- Hf2Pt9Ge (P4/mmm): DFT (r2SCAN) density of states at the Fermi level with spin-orbit coupling 0.23 per eV per atom
- CuRuO4 (Pnc2, no. 30): Meep, on r2SCAN wire-grid extinction ratio (ER) at λ = 248 nm 19.7 dB, 248 nm transmittance as a wire-grid polarizer 44 %
- KNaMnH6 (P4/nmm): hybrid DFT (HSE06) calculated electronic band gap 3.98 eV
- ZrTiCu2Sn4 (P4mm, no. 99): DFT (r2SCAN) formation enthalpy -0.22 eV/atom
- Am2(CN2)Cl2 (C2/m, no. 12): DFT (r2SCAN) E above hull 0.0 meV per atom, cohesive energy of the solid 5.04 eV/atom, mass per unit volume 6.95 g/cm3, ΔEf with SOC -1.507 eV/atom
- Zr3TaN4 (R-3m): DFT (r2SCAN) partial DOS of Zr 4d states at EF per eV and Zr atom 0.51, partial DOS of Ta 5d states at EF per eV and Ta atom 0.60, partial DOS of N 2p states at EF per eV and N atom 0.12
- Ag5Sn (P-62m, no. 189), biaxially strained by +2% in the (0001) plane, cell otherwise fixed: DFT (PBEsol) (remark: doubtful) strain energy 10.05 meV per atom
- Fr2Pu3S6 (C2/m, no. 12): r2SCAN+rVV10 magnetization 0.45 T, spin polarization ratio at the Fermi level 100 %